{"compound": "Sc2NbB6", "space_group": "P6/mmm", "method": "DFT (r2SCAN)", "bulk modulus [GPa]": 230}
{"compound": "Sc5BSe4", "space_group": "I4/m", "method": "DFT (r2SCAN)", "resistivity at 300 K of a square wire 8 nm wide in r2SCAN, with any correction for spin-orbit coupling [μΩ cm]": 38.7, "Drude lifetime of the electrons at 300 K in r2SCAN, with any correction for spin-orbit coupling [fs]": 12.6, "phonon-limited resistivity at 77 K by Ziman's formula [μΩ cm]": 4.06, "plasma energy in r2SCAN, with any correction for spin-orbit coupling [eV]": 3.61, "rise of the phonon-limited resistivity with temperature at 300 K in r2SCAN, with any correction for spin-orbit coupling [% per K]": 0.383, "ratio of the highest to the lowest resistivity by direction in r2SCAN, with any correction for spin-orbit coupling": 1.24}
{"compound": "CuBiO3", "space_group": "P21/c", "method": "DFT (PBEsol)", "hole mass (harmonic mean over directions) [m_e]": 1.433, "shear modulus (Hill average) [GPa]": 30.11, "Young's modulus (Hill average) [GPa]": 72.63, "Poisson's ratio (Hill average)": 0.206, "longitudinal speed of sound in a polycrystal [km/s]": 3.203}
{"compound": "PtCrSnO6", "space_group": "P42nm", "system": "for T = 600 K", "method": "DFT (r2SCAN)", "lattice thermal conductivity [W/(m K)]": 11, "isotopically pure lattice thermal conductivity [W/(m K)]": 11, "lattice thermal conductivity in 100 nm grains [W/(m K)]": 7.0, "lattice thermal diffusivity [mm²/s]": 3.0, "isochoric heat capacity [MJ/(m³ K)]": 3.49, "heat capacity weighted anharmonic linewidth percent of frequency": 1.8}
{"compound": "Pd2Te3(11-20) surface", "space_group": "R-3", "system": "10.6 Å slab", "method": "hybrid DFT (HSE06)", "density of states within about 0.2 eV of the Fermi level [states/eV per atom]": 0.354}
{"compound": "InHf4N2S", "space_group": "P-6m2", "method": "DFT (r2SCAN)", "field gradient Vzz (In) [×10²¹ V/m²]": -22.4, "field gradient's asymmetry (In)": 0.00, "quadrupole coupling size (In) [MHz]": 418, "highest NQR line (In) [MHz]": 69.7, "field gradient Vzz (N) [×10²¹ V/m²]": -0.03, "field gradient Vzz (S) [×10²¹ V/m²]": 5.28}
{"compound": "NaBrO3", "space_group": "P213", "method": "r2SCAN+rVV10", "elastic constant C33 [GPa]": 70.7, "elastic constant C44 [GPa]": 17.6, "elastic constant C66 [GPa]": 17.6, "expt.": "C44 15 GPa (cubic, single crystal, 298 K)"}
{"compound": "LiRaPo2", "space_group": "P4/nmm", "method": "r2SCAN+rVV10", "mean Bader basin volume (Li) [Å³]": 4.2, "mean Bader basin volume (Ra) [Å³]": 33.9, "mean Bader basin volume (Po) [Å³]": 52.0}